* GaCrF6 (R-3): r2SCAN+U conduction-band effective mass 2.30 m₀
* SrSn2Te3 (P-3m1): r²SCAN conduction-band effective mass 0.19 m₀
* MgRuNbO6 (P42nm): r²SCAN conduction-band effective mass 4.00 m₀
* RbCrP2Se6S (C2): r2SCAN+rVV10 conduction-band effective mass 2.10 m₀
* RbSc5Te4Se4 (Cm): DFT-LDA (remark: doubtful) conduction-band effective mass 0.54 m₀
* Na2Ag2ThSe4 (C2/m): r2SCAN+rVV10 conduction-band effective mass 0.45 m₀
* MoO2Br2 (Pmm2): r2SCAN+rVV10 conduction-band effective mass 2.10 m₀
* Ti2O(PO4)2·2H2O (P-1): r²SCAN conduction-band effective mass 10.00 m₀
* Rb3AcNp2S6 (C2/m): r2SCAN+rVV10 conduction-band effective mass 0.49 m₀
* C12H9NOS2 (P21/c), P = 1 GPa: r2SCAN+rVV10 conduction-band effective mass 3.88 m₀
* LiGaS2 (I-42d): rev-vdW-DF2 conduction-band effective mass 0.33 m₀
* RbKZnH4 (Cmcm): r²SCAN conduction-band effective mass 0.62 m₀
* Y2AlGaW2O12 (P-3): GGA-PBEsol conduction-band effective mass 1.04 m₀
* K2TeF7 (C2/c): r²SCAN conduction-band effective mass 16.00 m₀
* LiCm(CO3)2 (C2/c): r²SCAN conduction-band effective mass 16.00 m₀
* BaCaNiF7 (P21/c): r2SCAN+U conduction-band effective mass 19.00 m₀
* FrTlCl3 (Fm-3m): r2SCAN+rVV10 conduction-band effective mass 0.31 m₀
* Bi3B7O12 (P-1): r²SCAN conduction-band effective mass 0.80 m₀
* CdZnS2 (Pna21): r²SCAN conduction-band effective mass 0.19 m₀
* RbCaVS4 (P21/m): r2SCAN+rVV10 conduction-band effective mass 1.80 m₀
* TlCuPuSe3 (Cmcm): r2SCAN+rVV10 conduction-band effective mass 7.80 m₀
* Ba2ZrSnO6 (Fm-3m): r²SCAN conduction-band effective mass 0.47 m₀
* Sc2S3 (P-3m1), freestanding sheet, layer count 1: r2SCAN+D3(BJ) conduction-band effective mass 0.84 m₀
* PbCdI4 (C2/m): r2SCAN+rVV10 conduction-band effective mass 0.46 m₀